DFT results

Task: estimate the HSE06 result for BrClH6K4Pd2 (space group Imm2, #44).
Answer: calculated band gap Eg 3.6 eV

Q: What does HSE06 give for stannite CCdTS (space group I-42m, #121)?
A: The calculated band gap Eg is 1.1 eV.
Experiment gives it a band gap of 1.39 eV (tetragonal).

Task: estimate the TASK result for rhenium ditelluride (ReTe2) (space group P63/mmc, #194).
Answer: calculated band gap Eg 0.0 eV

Task: estimate the HSE06 result for Cl2Se2Th (space group C2/m, #12).
Answer: calculated band gap Eg 1.9 eV

Task: estimate the HSE06 result for C4MoV3 (space group Imma, #74).
Answer: calculated band gap Eg 0.0 eV

Task: estimate the r2SCAN result for AsGa3O7 (space group R3m, #160).
Answer: calculated band gap Eg 3.3 eV

Q: What does HSEsol give for CdZn3Se2Te2 (space group R3m)?
A: The calculated band gap Eg is 0.8 eV.

Q: What does HSE06 give for CdPb5S6 (space group C2/m, #12)?
A: The calculated band gap Eg is 1.3 eV.

Task: estimate the HSE06 result for BaAlGa2Si (space group I4mm).
Answer: calculated band gap Eg 0.0 eV

Task: estimate the PBEsol result for magnesium germanide (Mg2Ge) (space group P4/nmm, #129).
Answer: calculated band gap Eg 0.0 eV
In experiments on Mg2Ge (antifluorite, Fm-3m), the band gap is 0.54 eV (298 K, indirect).

Task: estimate the HSE06 result for Au2ClCs6I2 (space group C2/m, #12).
Answer: calculated band gap Eg 0.0 eV

Task: estimate the r2SCAN+rVV10 result for Al2O7Rb2Sb2 (space group P-3m1, #164).
Answer: calculated band gap Eg 3.9 eV